DFT results

Compound; Space group; Method; Remark; Result
Pt2Ag; P-3m1, trigonal; revTPSS; -; "cell volume 46.21 Å³; number of formula units Z 1; volume per atom 15.40 Å³"
Nb3W5; Im-3m, cubic; DFT (LDA); -; unit cell volume (16 atoms) 254.3 Å³
HgAsP; P1, triclinic; DFT (r2SCAN); -; unit-cell volume (Z = 2) 144.2 Å³
Ti4N2AsSb; P-6m2; SevenNet-l3i5 (machine-learned potential); doubtful: it relaxed to a cell whose proportions differ from the given one's by over 8%; "volume of the conventional unit cell 111.1 Å³; number of formula units Z 1"
Sc2Pt3In; P-3m1; DFT (r2SCAN); -; "unit-cell volume 106.0 Å³; number of formula units Z 1"
ZrTiSn; I4/mmm; DFT (r2SCAN); -; "volume of the unit cell (Z = 4) 253.3 Å³; volume per atom 21.11 Å³"
V6NiPd; Pm-3, cubic; SevenNet-l3i5 (machine-learned potential); -; "unit cell volume 107.1 Å³; number of atoms in the cell 8"
Sn3SiSe6O2; C222; DFT (PBEsol); -; "unit cell volume 500.7 Å³; number of formula units Z 2; volume per atom 20.86 Å³"
cubic ZnS; -; r2SCAN+D4; -; "unit cell volume 154.8 Å³; number of formula units Z 4"
Cs6Ni5F16; Cmce, orthorhombic; DFT (r2SCAN); -; conventional cell volume (108 atoms) 1921 Å³
Sc2NO; C2/c, monoclinic; r2SCAN+rVV10; -; unit cell volume (Z = 8) 354.6 Å³
NaRhBr6; R-3, rhombohedral; DFT (PBEsol); -; "cell volume V (hexagonal axes, Z = 3) 633.2 Å³; volume per atom 26.38 Å³"
CaZnGe; P63/mmc, hexagonal; BEEF-vdW; -; "cell volume V (6 atoms) 135.8 Å³; volume per atom 22.63 Å³"
Co2SeS3; R-3; DFT (r2SCAN); -; "cell volume V (hexagonal axes) 535.7 Å³; number of formula units Z 6"
CsCl-type CsI; Pm-3m; DFT (LDA); -; "cell volume V (2 atoms) 85.85 Å³; volume per atom 42.93 Å³"
AuCoS2; R-3m, rhombohedral; DFT (LDA); -; "unit cell volume (hexagonal axes) 190.0 Å³; number of formula units Z 3"
MnP-type PdGe; Pnma, orthorhombic; DFT (PBEsol); -; unit cell volume (Z = 4) 126.6 Å³
HfIr2Ga; Fmmm, orthorhombic; hybrid DFT (HSE06); -; "cell volume 248.6 Å³; number of atoms in the cell 16"
Ti5Ta; Amm2; DFT (PBEsol); -; "conventional cell volume 202.0 Å³; number of atoms in the cell 12"
Al2GaN3; P3m1, trigonal; DFT (PBEsol); -; "unit cell volume 129.2 Å³; number of formula units Z 2"
In8N7Sb; P-4m2, tetragonal; DFT (PBEsol); -; unit-cell volume (16 atoms) 275.8 Å³
Cs2CuAuS3; Pmma, orthorhombic; DFT (r2SCAN); -; unit-cell volume (14 atoms) 524.9 Å³
NbTa2SiC4; P3m1, trigonal; LAK; -; volume of the conventional unit cell (Z = 1) 107.9 Å³
CdHgS2; Pmc21, orthorhombic; hybrid DFT (HSE06); -; "unit-cell volume 205.9 Å³; number of atoms in the cell 8"